We ran r²SCAN on Ba₂CdWO₆ (I4/m) and found that its ΔH_f is -2.7 eV atom⁻¹.
We ran r²SCAN on RuZnSn (Cmcm) and found that its density is 9.79 g/cm^3, its decomposition energy ΔE_d (compound minus competing phases) is 155 meV/atom, its cohesive energy per atom is 3.69 eV atom⁻¹ and its D(E_F) is 0.28 per eV per atom.
When Lu₂ZnSe₄ (Fd-3m) is calculated with Boltzmann equation in r²SCAN, the coherence fraction κ_C/(κ_P + κ_C) at 300 K from r2SCAN BTE calculations is 4.57 %, the highest-to-lowest directional ratio of lattice thermal conductivity κ_l at 300 K obtained by solving the BTE with r2SCAN force constants is 1.00, the lattice thermal conductivity along the least conductive direction at 300 K (r2SCAN) is 4.19 W/m-K, the mean relative phonon linewidth at 300 K (BTE, r2SCAN) is 1.58 % and the average κ_L at 300 K (BTE, r2SCAN) is 4.19 W/m-K.
When melt-quenched amorphous SiN₀.₀₈₇ (2.439 g/cm3) is calculated with r²SCAN+rVV10 (remark: a learned potential made the glass), the Young's modulus of elasticity is 126 GPa, the mean bond distance is 2.275 Å, the per-atom formation energy is 0.126 eV atom⁻¹ and the p is 1.7 GPa.
We ran r²SCAN on La₃Mg₇Pd₄ (C2/m) and found that its imaginary part of the interband dielectric function at 3 eV is 7.6 and its imaginary part of the interband dielectric function at 5 eV is 4.5.
When BeZnSe₂ (Pna2₁) (under 6 GPa pressure) is calculated with HSE, the calculated bandgap energy is 3.9 eV.
When S 2p in Cu₂Ga₂Se₃S (C2) (reference: 2H-TaS2, in space group 194) is calculated with r²SCAN, the binding energy below the valence band edge is 162.46 eV, the shift in binding energy is 1.65 eV, the core-level binding energy shift due to initial-state effects is 1.20 eV and the screening contribution to the core-level shift is 0.45 eV.
We ran r²SCAN on Cd2(SeO3)F2 (Pnma) and found that its 1D u_rms(Cd) at 298 K is 0.100 Å, its 1D u_rms(Se) at 298 K is 0.095 Å, its 1D u_rms(O) at 298 K is 0.126 Å and its 1D u_rms(F) at 298 K is 0.131 Å.
When In substituting for Mn in Sr2MnS2F2 (P-4m2) (1 in 4) is calculated with EV93, the cell spin magnetic moment is 4.011 μB and the largest atomic spin magnetic moment is 4.190 μB.
When Au8In2SnPbSb4 (Cmmm) is calculated with SevenNet-l3i5 (machine-learned potential), the ΔH_f is -0.1 eV atom⁻¹.
When Cs₃RbAu₂Bi₂ (Pm) is calculated with r²SCAN, the average Bi-site bond length (2 nearest neighbors) is 2.744 Å.
We ran r²SCAN with spin–orbit coupling on holes in BaZnZr₂N₄ (Cmcm) (remark: The undoped crystal's own electrons and holes change the coefficient by 10 μV/K or more up to 10¹⁹ per cm³ at 900 K, and the second set's often at heavier doping and lower temperature too. Those values hang on the gap, and on giving electrons and holes the same relaxation time. r2SCAN usually makes a gap too narrow. HSE06 gives these bands a gap of 1.49 eV) and found that its 300 K Seebeck coefficient when doped to 1e+18 carriers per cubic centimeter is 616 uV/K, its 300 K Seebeck coefficient when doped to 1e+19 carriers per cubic centimeter is 419 uV/K, its 300 K Seebeck coefficient when doped to 1e+20 carriers per cubic centimeter is 228 uV/K and its 300 K Seebeck coefficient when doped to 1e+21 carriers per cubic centimeter is 78 uV/K.
When Cs₃Na₂CeBr₉ (P-3m1) is calculated with r²SCAN+rVV10 shifted to the HSE06 gap, the long-wavelength index of refraction is 1.84, the ε_∞ is 3.40, the 589 nm refractive index is 2.03, the optical birefringence (λ → ∞) is 0.055, the optical birefringence at 589 nm is 0.189 and the direct absorption edge (α = 1 μm⁻¹) is 1.59 eV.
When hexagonal zinc metatitanate is calculated with r²SCAN, the density of states effective mass for electrons is 14 m₀, the effective density of states in the conduction band at 300 K is 1.4e+21 cm⁻³, the ΔE to next CB is 0.06 eV, the m_h is 1.8 m₀, the density-of-states mass m_d* for holes is 6.3 m₀ and the N_v at 300 K is 4e+20 cm⁻³.
When Ga₂SnGeS₆ (Fdd2) (cell and ions relaxed in r2SCAN+rVV10) is calculated with DD-r²SCANH with spin-orbit coupling, the calculated bandgap energy is 2.5 eV.
In experiments on V2GeC (P63/mmc), the bulk modulus is 165 GPa (MAX phase). When V2GeC (P63/mmc) is calculated with r²SCAN, the incompressibility is 196 GPa.